DFT results

Al–Si–O glass (25 at.% Al, 12.5 at.% Si and 62.5 at.% O), In substitutional on Al (In_{Al}) by hybrid DFT (HSE06) (remark: this method failed its lab check; a learned potential made the glass; HSE06 spreads holes too much in silica; the carrier often lies away from the defect) => σ of ε(+1/0) − E_VBM over sites 0.35 eV
Ga–O glass (40 at.% Ga and 60 at.% O), H substitutional on O (H_{O}) by hybrid DFT (HSE06) (remark: this method failed its lab check; a learned potential made the glass) => σ of ε(0/-1) − E_VBM over sites 0.30 eV, σ of ε(+1/-1) − E_VBM over sites 0.14 eV
amorphous La2Hf2O7, Zr on Hf's site by hybrid DFT (HSE06) (remark: this method failed its lab check; a learned potential made the glass; the carrier often lies away from the defect) => σ of ε(+1/0) − E_VBM over sites 0.08 eV
amorphous AlN, interstitial C by hybrid DFT (HSE06) (remark: this method failed its lab check in oxides; a learned potential made the glass; often metastable) => σ of ε(+3/+2) − E_VBM over sites 0.43 eV, σ of ε(-2/-3) − E_VBM over sites 0.77 eV